DFT results

compound	symmetry	measured	method	remark	formation enthalpy [eV per atom]
trigonal Ta2Ti2Cu3	#156	-	HSE06	-	0.06
orthorhombic TbNiGa	#62	-	r2SCAN	-	-0.67
monoclinic K2CaCd2O4	#12	-	r2SCAN	-	-1.70
orthorhombic Ba3AsBr2	#71	-	r2SCAN+rVV10	-	-1.91
cubic MgInF6	#225	-	r2SCAN	-	-2.67
tetragonal Fe2HfF8	#121	-	r2SCAN+U	-	-3.23
BaYAlTiO6	Cm	-	r2SCAN	-	-3.46
monoclinic SrZrTi2O7	#5	-	PBEsol	-	-3.21
Li3O2	P63/mmc	-	r2SCAN	-	-1.60
cubic ScIr2Pb	#225	-	HSE06	-	-0.45
CsCe2Cl6	C2	-	r2SCAN+U	-	-2.57
HfCuZn	Immm	-	r2SCAN	-	-0.19
monoclinic Mn5W	#12	-	RPA@PBEsol	doubtful: it includes the strain energy of another functional's geometry	0.13
tetragonal CuNiCoSnS4	#113	-	r2SCAN+rVV10	-	-0.42
B3 CaO	-	CaO (NaCl type, Fm-3m): formation enthalpy = -635.5 kJ/mol, or -3.293 eV/atom	HSE06	doubtful: it includes the strain energy of another functional's geometry	-2.82
LaGaI	P-3m1	-	r2SCAN+rVV10	-	-1.31